Within r2SCAN meta-GGA, Ni3PtS4 (Fmmm) is found to have a volume of the conventional unit cell of 524.1 Å³ and a number of atoms in the cell of 32.
Within GGA-PBEsol, Sc2NiAlO6 (R3) is found to have a cell volume V (hexagonal axes, Z = 3) of 297.4 Å³.
Within SevenNet-0 (machine-learned potential), Ca2LaAg2Ga7 (R-3m) is found to have a unit-cell volume (hexagonal axes, Z = 3) of 739.1 Å³.
Th6ScNi3 (P6_3mc) was studied in DFT-LDA, where its unit-cell volume (Z = 2) equals 469.2 Å³.